First-principles data

We ran PET-MAD-S 1.6+D3(BJ) (machine-learned potential) on Cd₃S₂Se in P3m1, No. 156 and found that its unit-cell volume (6 atoms) is 156.2 Å³. When LiOsO₄ in C2/m, No. 12 is calculated with r²SCAN, the volume of the unit cell (24 atoms) is 260.6 Å³. We ran r²SCAN on Ti3Nb2Ge3 in P63/mcm and found that its unit cell volume is 268.0 Å³, its number of atoms in the cell is 16 and its volume per atom is 16.75 Å³. We ran r²SCAN on CsHBr₂ in P4/mmm, No. 123 and found that its unit cell volume (Z = 1) is 152.8 Å³. When zinc silicon arsenide in R3m, No. 160 is calculated with SG4, the unit cell volume (hexagonal axes) is 257.8 Å³, the number of atoms in the cell is 12 and the volume per atom is 21.48 Å³. We ran Stillinger-Weber (force field) on Cd₂HgS₃ in Cmc2₁, No. 36 and found that its unit cell volume is 598.4 Å³ and its number of formula units Z is 4. We ran r²SCAN on CaRu2GeP in I4mm and found that its cell volume is 169.5 Å³, its number of atoms in the cell is 10 and its volume per atom is 16.95 Å³. When In₂TeSe in R3m, No. 160 is calculated with MACE-MPA-0+D3(BJ) (machine-learned potential), the cell volume V (hexagonal axes) is 391.4 Å³ and the number of formula units Z is 3. We ran GGA-PBEsol on rubidium ozonide in P2₁/c, No. 14 and found that its unit cell volume (Z = 4) is 277.0 Å³. We ran GGA-PBEsol on Sr2Mo3WS12 in C2 and found that its unit cell volume is 822.3 Å³ and its number of atoms in the cell is 36. When AuIn₁₅Sn₁₆O₅₆ in R3̄m, No. 166 is calculated with r²SCAN, the cell volume V (hexagonal axes) is 3221 Å³, the number of formula units Z is 3 and the volume per atom is 12.20 Å³. We ran PET-OMat-S (machine-learned potential) on β′-TaRu and found that its volume of the conventional unit cell is 31.99 Å³ and its number of atoms in the cell is 2. We ran r²SCAN on ScNi₅ in P6/mmm, No. 191 and found that its cell volume V is 74.82 Å³ and its number of atoms in the cell is 6. When Hf7SiO16 in F-43m is calculated with r²SCAN, the cell volume V is 1035 Å³ and the number of formula units Z is 4. We ran r2SCAN+D4 on KAgO₂ in C2/c, No. 15 and found that its conventional cell volume is 308.8 Å³, its number of atoms in the cell is 16 and its volume per atom is 19.30 Å³. When Fe₃InSn₂ in P6/mmm, No. 191 is calculated with MACE-MPA-0 (machine-learned potential), the conventional cell volume is 108.5 Å³, the number of atoms in the cell is 6 and the volume per atom is 18.09 Å³. When Ge3SeS5 in P3m1 is calculated with r2SCAN+D3(BJ), the cell volume V (Z = 1) is 182.0 Å³. We ran r²SCAN on Hf₂InB₂ in P6̄m2, No. 187 and found that its cell volume V (5 atoms) is 73.70 Å³ and its volume per atom is 14.74 Å³. We ran mBEEF on η-AuSn4 in Ccce and found that its unit cell volume (20 atoms) is 499.6 Å³ and its volume per atom is 24.98 Å³. We ran GGA-PBEsol on BaMgLi₂V₂O₈ in P3̄, No. 147 and found that its cell volume (14 atoms) is 168.2 Å³ and its volume per atom is 12.02 Å³. We ran GGA-PBEsol on hcp cadmium (remark: doubtful: it relaxed to a cell whose proportions differ from the given one's by over 8%) and found that its unit cell volume is 41.54 Å³ and its number of atoms in the cell is 2. We ran GGA-PBE on PbCP₂H₅I₃ in Amm2, No. 38 and found that its cell volume (24 atoms) is 621.9 Å³. We ran PET-OMAD-S+D3(BJ) (machine-learned potential) on Li₂In₂Se₃Te in C2, No. 5 and found that its unit-cell volume is 415.7 Å³ and its number of formula units Z is 2. When SrCu₂SiSe₂Te₂ in C2, No. 5 is calculated with HSE06, the unit cell volume (Z = 2) is 420.5 Å³ and the volume per atom is 26.28 Å³. When Zn₁₆PbGe₁₅Sb₃₁I in P1, No. 1 is calculated with HSEsol, the unit cell volume (64 atoms) is 1814 Å³. When V₃CoN₂ in P6₃/mmc, No. 194 is calculated with GGA-PBEsol, the unit cell volume (Z = 2) is 116.6 Å³. We ran PBE0 on ordered Hf₀.₅Zr₀.₅O₂ in P2₁/c, No. 14 and found that its volume of the unit cell (12 atoms) is 152.0 Å³ and its volume per atom is 12.67 Å³. We ran PET-OMAD-S (machine-learned potential) on VW in Fd3̄m, No. 227 and found that its volume of the unit cell (16 atoms) is 230.3 Å³. When antimony sulfochloride in Pnma, No. 62 is calculated with SevenNet-0+D3(BJ) (machine-learned potential), the unit cell volume (Z = 4) is 288.2 Å³ and the volume per atom is 24.02 Å³. We ran r2SCAN+D3(BJ)-ATM on CaPtZnAl₂ in I4mm, No. 107 and found that its unit-cell volume (Z = 2) is 187.9 Å³ and its volume per atom is 18.79 Å³. When ordered Sn₀.₅Ge₀.₅Se in P2₁/c, No. 14 is calculated with r2SCAN+rVV10, the unit-cell volume (16 atoms) is 409.2 Å³ and the volume per atom is 25.58 Å³. When Ga₂ZrSe₂S₂ in P3m1, No. 156 is calculated with HSE06, the volume of the conventional unit cell (7 atoms) is 189.2 Å³.